DFT results

With PET-MAD-S 1.6 (machine-learned potential), we obtain for monoclinic InVO4 in C2/m a volume of the conventional unit cell of 661.2 Å³, a number of formula units Z of 8 and a volume per atom of 13.78 Å³.

With r²SCAN+SOC, we obtain for Sn3Mg3S5Te in P3m1 a unit-cell volume (Z = 1) of 345.9 Å³.